DFT results

* BaAl2S4 (Cccm): r2SCAN+rVV10 shifted to the HSE06 gap E_onset (direct absorption, α = 1/μm) 5.21 eV, calculated onset energy in excess of the band gap E_g 0.41 eV, E_onset (direct absorption, α = 10/μm) 5.91 eV, 589 nm absorption coefficient due to k-conserving transitions 0.00 per μm, η_max of an ideal 0.5 μm thick solar cell (direct transitions only) 0.0 %
* PaGaTl₂F₈ (I-4m2): r2SCAN shifted to the HSE06 gap E_onset (direct absorption, α = 1/μm) 4.40 eV, calculated onset energy in excess of the band gap E_g 0.06 eV, E_onset (direct absorption, α = 10/μm) 4.46 eV, 589 nm absorption coefficient due to k-conserving transitions 0.00 per μm, η_max of an ideal 0.5 μm thick solar cell (direct transitions only) 0.0 %
* Sn₃Na₂Cl₈ (C2/m): r2SCAN+rVV10 shifted to the HSE06 gap E_onset (direct absorption, α = 1/μm) 3.66 eV, calculated onset energy in excess of the band gap E_g 0.09 eV, E_onset (direct absorption, α = 10/μm) 4.37 eV, 589 nm absorption coefficient due to k-conserving transitions 0.00 per μm, η_max of an ideal 0.5 μm thick solar cell (direct transitions only) 0.7 %
* PbPtS₂O₈ (C2/m): r2SCAN shifted to the HSE06 gap E_onset (direct absorption, α = 1/μm) 5.61 eV, calculated onset energy in excess of the band gap E_g 1.91 eV, E_onset (direct absorption, α = 10/μm) 5.93 eV, 589 nm absorption coefficient due to k-conserving transitions 0.00 per μm, η_max of an ideal 0.5 μm thick solar cell (direct transitions only) 0.0 %
* C₃H₈AgN₅O₂ (P2₁): r2SCAN+rVV10 shifted to the HSE06 gap E_onset (direct absorption, α = 1/μm) 3.53 eV, calculated onset energy in excess of the band gap E_g 0.02 eV, E_onset (direct absorption, α = 10/μm) 3.92 eV, 589 nm absorption coefficient due to k-conserving transitions 0.00 per μm, η_max of an ideal 0.5 μm thick solar cell (direct transitions only) 1.2 %
* NaLiPbCl4 (Imma): r2SCAN shifted to the HSE06 gap + SOC E_onset (direct absorption, α = 1/μm) 4.29 eV, calculated onset energy in excess of the band gap E_g 0.26 eV, E_onset (direct absorption, α = 10/μm) 4.40 eV, 589 nm absorption coefficient due to k-conserving transitions 0.00 per μm, η_max of an ideal 0.5 μm thick solar cell (direct transitions only) 0.0 %
* UCr₂Rb₂O₁₀ (P-1): r2SCAN shifted to the HSE06 gap + SOC E_onset (direct absorption, α = 1/μm) 3.77 eV, calculated onset energy in excess of the band gap E_g 0.03 eV, E_onset (direct absorption, α = 10/μm) 4.19 eV, 589 nm absorption coefficient due to k-conserving transitions 0.00 per μm, η_max of an ideal 0.5 μm thick solar cell (direct transitions only) 0.3 %